Computed values

Re7B3 in P63mc
functional: r²SCAN
density of states at the Fermi energy including spin-orbit interaction: 0.51 per eV per atom

Ge₂Pt₇Sn in I4/mmm
functional: r²SCAN
density of states at the Fermi energy including spin-orbit interaction: 0.33 per eV per atom

Au₃Ca₂Ge₄Pt in P4̄m2
functional: r²SCAN
density of states at the Fermi energy including spin-orbit interaction: 0.44 per eV per atom

BCa₂Ir₂Sn₂ in C2/m
functional: r²SCAN
density of states at the Fermi energy including spin-orbit interaction: 0.30 per eV per atom